Calculated properties

BaAg<sub>2</sub>SnS<sub>4</sub> in No. 23; r2SCAN+rVV10; cell volume V (16 atoms) 395.8 Å³
SnGe<sub>3</sub>O<sub>6</sub> in No. 146; rVV10; cell volume V (hexagonal axes) 441.8 Å³; number of formula units Z 3; volume per atom 14.72 Å³
BaO in No. 216; MACE-MPA-0 (machine-learned potential); cell volume V (8 atoms) 219.8 Å³; volume per atom 27.48 Å³
PbHgSSe in Pmm2; PET-OMat-S (machine-learned potential); cell volume V 114.1 Å³; number of atoms in the cell 4
Mg<sub>3</sub>GaAlO<sub>6</sub> in No. 160; r2SCAN+rVV10; cell volume V (hexagonal axes, Z = 3) 354.0 Å³
AcAgTeO<sub>6</sub> in No. 149; SevenNet-l3i5 (machine-learned potential); cell volume V (9 atoms) 137.0 Å³
ZrSeTe in No. 24; HSE06; cell volume V (12 atoms) 465.1 Å³
ordered Hf<sub>0.25</sub>Zr<sub>0.25</sub>Ti<sub>0.5</sub>SiGe in No. 3; PBEsol; cell volume V (12 atoms) 188.9 Å³
CdAl<sub>2</sub>O<sub>4</sub> in No. 11; r2SCAN; cell volume V (Z = 2) 143.0 Å³
Sn<sub>2</sub>S<sub>3</sub> in No. 12; r2SCAN+rVV10; cell volume V (Z = 2) 230.8 Å³
MgSnO3 in P21/m; HSE06; cell volume V (10 atoms) 130.2 Å³
Ti<sub>2</sub>MoIr in No. 225; r2SCAN+rVV10; cell volume V 238.7 Å³; number of atoms in the cell 16; volume per atom 14.92 Å³
ZnIn<sub>2</sub>SnN<sub>4</sub> in No. 6; HSE06; cell volume V 116.1 Å³; number of formula units Z 1
chalcopyrite LiInTe<sub>2</sub>; r2SCAN; cell volume V (Z = 4) 540.6 Å³
Ta<sub>3</sub>PdS in No. 129; PBE; cell volume V (10 atoms) 176.7 Å³; volume per atom 17.67 Å³
Ho<sub>2</sub>HgPb<sub>3</sub> in No. 38; r2SCAN; cell volume V 325.0 Å³; number of atoms in the cell 12
Ca<sub>3</sub>La in No. 221; PBE; cell volume V (Z = 1) 165.7 Å³
SrPd5 in P6/mmm; r2SCAN+rVV10; cell volume V 109.6 Å³; number of atoms in the cell 6
orthorhombic SrSnO3 in Pnma; r2SCAN+rVV10; cell volume V (20 atoms) 262.8 Å³
ordered Ga<sub>0.5</sub>Al<sub>0.5</sub>P<sub>0.625</sub>As<sub>0.375</sub> in No. 156; r2SCAN; cell volume V 340.4 Å³; number of atoms in the cell 16
Mg<sub>2</sub>ZnSn in No. 123; r2SCAN; cell volume V (Z = 1) 80.84 Å³
Tl<sub>3</sub>VO<sub>4</sub> in No. 44; r2SCAN; cell volume V 314.9 Å³; number of atoms in the cell 16
WMo<sub>2</sub>N<sub>3</sub> in No. 8; PET-OMAD-S (machine-learned potential); cell volume V (24 atoms) 236.3 Å³; volume per atom 9.846 Å³
NiPt in No. 12; PBE; cell volume V 53.58 Å³; number of atoms in the cell 4
rock-salt AgCl in No. 225; optB88-vdW; cell volume V (Z = 4) 172.4 Å³
Tl<sub>4</sub>PbSe<sub>3</sub> in No. 140; r2SCAN+rVV10; cell volume V 904.0 Å³; number of atoms in the cell 32; volume per atom 28.25 Å³
YHg in No. 221; PBEsol; cell volume V 49.29 Å³; number of atoms in the cell 2; volume per atom 24.65 Å³
zinc-blende AlAs in F-43m; SCAN+rVV10; cell volume V (Z = 4) 181.8 Å³
Ba<sub>6</sub>Bi<sub>3</sub>P in No. 14; r2SCAN+rVV10; cell volume V 926.6 Å³; number of formula units Z 2
CaZrAl8 in C2/m; PBEsol; cell volume V (20 atoms) 379.1 Å³
Hf2CdN in Cmcm; OFR2; cell volume V (16 atoms) 256.8 Å³; volume per atom 16.05 Å³
Mg<sub>6</sub>AgGa in No. 139; r2SCAN; cell volume V 328.0 Å³; number of atoms in the cell 16; volume per atom 20.50 Å³